Crystal, Symmetry, System, Theory, Remark, Result
Ti3Si4C7, R3m, -, r2SCAN+rVV10+SOC, -, formation energy -0.27 eV/atom
Ga6Se, P-1, ISPIN = 1, r²SCAN, -, formation energy -0.10 eV/atom
CoZr3N, Cmcm, -, r²SCAN, -, states at the Fermi level per eV per atom of its element (Zr 4d) 0.48; states at the Fermi level per eV per atom of its element (Co 3d) 0.43; states at the Fermi level per eV per atom of its element (N 2p) 0.040
RuCo3S8, R-3, -, r²SCAN, -, volume 14.3 Å³/atom
Nb2MgSi2, P4/mbm, -, optB88-vdW, -, formation energy -0.29 eV/atom
BiLaF6, Amm2, valence-band holes, HSE06 + SOC, -, Seebeck coefficient at 300 K (doping 1e+18 per cm³) 707 μV/K; Seebeck coefficient at 300 K (doping 1e+19 per cm³) 509 μV/K; Seebeck coefficient at 300 K (doping 1e+20 per cm³) 313 μV/K; Seebeck coefficient at 300 K (doping 1e+21 per cm³) 128 μV/K
strontium thioaluminate, I422, -, PET-MAD-S 1.6+D3(BJ) (machine-learned potential), -, bulk modulus 43 GPa
ScCuTeO6, P42nm, -, r²SCAN, -, magnetic moment 0.00 μB/atom
TiLa2BaN4, Cmcm, -, r²SCAN, -, "electrons per atom (filled shells, Ti 3d) 2.4; band centre from the valence band top (filled shells, Ti 3d) -2.15 eV; electrons per atom (filled shells, N 2p) 4.1; band centre from the valence band top (filled shells, N 2p) -1.51 eV"
cubic zinc sulfide (110)/trigonal silica(10-10) interface, -, -, r2SCAN+rVV10, -, shortest distance across 1.88 Å; interface dipole -2.20 eV
Tl2SnBr6, Fm-3m, on the lattice of Tl2SnCl6, r²SCAN, doubtful, hole mass (harmonic mean over directions) 0.936 m_e
AgNiMg4, P4/mmm, -, r²SCAN, -, mean Bader charge (Mg) 1.33 e; mean Bader charge (Ni) -2.99 e; mean Bader charge (Ag) -2.34 e